Calculated properties

According to OFR2, ZnHgMg₂S₄ (space group P3m1, no. 156) has a unit cell volume of 178.3 Å³ and a number of formula units Z of 1.

At the DFT (PBEsol) level, Co₈RhIr₅ (space group C2, no. 5) shows a unit cell volume (28 atoms) of 337.1 Å³ and a volume per atom of 12.04 Å³.

According to r2SCAN meta-GGA, AuGePSe (space group R3m, no. 160) has a unit cell volume (hexagonal axes) of 273.5 Å³, a number of atoms in the cell of 12 and a volume per atom of 22.79 Å³.

At the r2SCAN meta-GGA level, ordered CuIn₀.₅Ga₀.₅S₂ (space group I4̄, no. 82) shows a unit cell volume (16 atoms) of 317.9 Å³.

At the LDA+SOC level, LaOBr (space group P4/nmm) shows a unit cell volume of 119.9 Å³ and a number of formula units Z of 2.

At the DFT (PBE) level, CsB₂F₇ (space group Fdd2, no. 43) shows a unit cell volume (Z = 8) of 1756 Å³.

According to DFT (PBEsol), VTlO₃ (space group Pbcm, no. 57) has a unit cell volume (Z = 4) of 326.2 Å³ and a volume per atom of 16.31 Å³.

At the r2SCAN meta-GGA level, ordered Cd₀.₂₅Zn₀.₇₅S₀.₂₅Te₀.₇₅ (space group R3m, no. 160) shows a unit cell volume (hexagonal axes) of 663.7 Å³, a number of atoms in the cell of 24 and a volume per atom of 27.65 Å³.

At the HSE06 hybrid DFT level, Ca3Sb2 (space group P312) shows a unit cell volume (15 atoms) of 497.7 Å³.

At the PET-OMat-S (machine-learned potential) level, CrGa2B2 (space group Imm2) shows a unit cell volume of 116.9 Å³ and a number of atoms in the cell of 10.

According to r2SCAN meta-GGA, Mg3PdZn (space group C2/m) has a unit cell volume of 349.6 Å³ and a number of atoms in the cell of 20.

At the r2SCAN meta-GGA level, Au₈Ca₃ (space group Im3̄m, no. 229) shows a unit cell volume (44 atoms) of 984.9 Å³.

According to DFT (PBEsol), Zn₃BeS₄ (space group R3m, no. 160) has a unit cell volume (hexagonal axes) of 430.1 Å³, a number of atoms in the cell of 24 and a volume per atom of 17.92 Å³.

According to TM, ThCu2As2 (space group P-3m1) has a unit cell volume of 96.05 Å³ and a number of formula units Z of 1.

According to r²SCAN+rVV10, Be₂Li₃I₇ (space group C2/m, no. 12) has a unit cell volume of 751.7 Å³ and a number of atoms in the cell of 24.

At the r2SCAN meta-GGA level, Zn₂RuSc (space group I4/mmm, no. 139) shows a unit cell volume of 119.6 Å³ and a number of formula units Z of 2.